Computed values

Calculations on Ag₃TaTe₄ in P4̄3m with r²SCAN+rVV10 (remark: without LO-TO splitting) yield a highest phonon wavenumber at q = 0 (without LO–TO splitting) of 199 cm-1.
Calculations on the complex formed by a Cl-for-S substitution and a Nb-for-W substitution in 2H-tungsten(IV) sulfide with r²SCAN yield a pairing energy for Cl_S¹⁺ + Nb_W¹⁻ -> (Cl_S–Nb_W)⁰ (> 0 is attractive) of 0.78 eV.
Calculations on NbGeO4 in Cmmm (1 + 1 superlattice) with r²SCAN yield a mean Nb–neighbor distance (6 nearest neighbors) of 2.043 angstrom.
With r²SCAN, we obtain for HfBeSi in P63/mmc a resistivity–mean free path product along the worst axis of 41.5 ×10⁻¹⁶ Ω m².
With r²SCAN+U, we obtain for Cu₂NiF₈ in P2₁/c an enthalpy of formation of -1.75 eV per atom.
With r²SCAN, we obtain for BaCd in Pm3̄m a volume-normalized absorption cross section of a small nanosphere in water (400–700 nm) of 40 μm²/μm³ and a volume-normalized absorption cross section of a small nanosphere in water (700–1350 nm) of 9.8 μm²/μm³.
With r²SCAN+rVV10, we obtain for a SrZrN₂ (101̄4) (R3̄m)/MgTe (112̄0) (P6₃mc) stack an interfacial work of separation of 0.65 J/m², a shortest distance across the interface of 2.03 angstrom and an interface dipole of -1.72 eV.
Calculations on a Cl-for-O substitution (site 1 of 2) in Mg₂FeTaO₆ in R3 (16.7% Cl) with HISS (remark: not the ground state) yield a computed occupied-unoccupied gap of 4.767 eV, a net spin magnetization integrated over the cell of 4 Bohr magnetons and a maximum atom-resolved spin moment of 3.512 Bohr magnetons.
With r²SCAN shifted to the HSE06 gap, we obtain for Th₂H₂Se₃ in Immm a long-wavelength refractive index of 2.84, an electronic dielectric constant of 8.07, an index of refraction at 589 nm of 3.13, a birefringence in the long-wavelength limit of 0.076, a birefringence value (Δn) at λ = 589 nm of 0.168 and a photon energy hν at the 1 per micron onset of direct absorption of 2.17 eV.
With HSE, we obtain for amorphous aluminum tantalum lanthanum silicon oxide (Ta/(Al+Ta+La+Si) = 0.35, La/(Al+Ta+La+Si) = 0.2, Si/(Al+Ta+La+Si) = 0.1) (remark: a learned potential made the glass) a computed Eg (with band tails) of 5.04 eV.
With r²SCAN, we obtain for Sr2Ir4InGe3 in P-4m2 an average QTAIM atomic volume of Sr of 17.1 Å3, an average QTAIM atomic volume of Ir of 23.9 Å3, an average QTAIM atomic volume of In of 17.1 Å3 and an average QTAIM atomic volume of Ge of 16.0 Å3.
Calculations on Y2RuAl in P4/mmm with vdW-DF-cx yield an enthalpy of formation of -0.42 eV per atom.
Calculations on C₄H₉NO₂S in P1̄ with r²SCAN+rVV10 yield a N 2p PDOS per atom integrated over occupied states of 3.9, a N 2p-band center vs. VBM (occupied states) of -7.62 eV, a S 3p PDOS per atom integrated over occupied states of 4.3 and a S 3p-band center vs. VBM (occupied states) of -2.13 eV.
With r²SCAN+rVV10, we obtain for Fr₂CoCrS₄ in Fddd a saturation magnetic polarisation Js of 0.049 T.
With r²SCAN, we obtain for Eu₂TmTaO₆ in C2/m a volume per atom of 13.7 Å3/atom.
With r²SCANh, we obtain for Cu5InSi2Se8 in P1 an enthalpy of formation of -0.43 eV per atom.
With r²SCAN, we obtain for RbK₃Cd₂Sn₂ in Pm a mh* at 6° from [101̄] of 0.52 mₑ, a b-axis hole mass mh,b of 0.97 mₑ and a mh* at 8° from [101] of 2.6 mₑ.
Calculations on B₂S₃ (boron trisulfide) in P2₁/c with r²SCAN+rVV10 shifted to the HSE06 gap yield a photon energy hν at the 1 per micron onset of direct absorption of 3.55 eV, a computed offset of the absorption onset above the band gap of 0.68 eV, a photon energy hν at the 10 per micron onset of direct absorption of 3.68 eV, an α at 589 nm (direct transitions only) of 0.00 per μm and a photovoltaic efficiency limit of a 0.5 μm film from direct optical transitions of 0.9 %.
Calculations on CaCuAlSi₂ in I4̄m2 with r²SCAN yield a N(EF) of 0.24 per eV per atom.
With r²SCAN, we obtain for PdAlTe₄ in P1̄ (remark: doubtful: this method may have relaxed the cell to another structure than the given one) a volume per atom of 26.6 Å3/atom.
Calculations on the (112̄0) surface of delafossite copper aluminum dioxide in R3̄m (top layer CuAlO₂, then CuAlO₂, from the bulk band edges) with HSE yield a conduction band minimum below the vacuum level of 1.86 eV.
Calculations on Y₃Ga₂PbGe in Cm with HSE (remark: without LO-TO splitting) yield a highest phonon wavenumber at q = 0 (without LO–TO splitting) of 255 cm-1.
With PET-OMAD-S (machine-learned potential), we obtain for CdHgSe2 in I-42d a compression modulus of 51 GPa.
With rVV10, we obtain for VCl₃ (vanadium trichloride) in C2/m an enthalpy of formation of -1.46 eV per atom. As measured, VCl3 (R-3) has a formation enthalpy of -580.7 kJ/mol, or -1.505 eV/atom (298 K).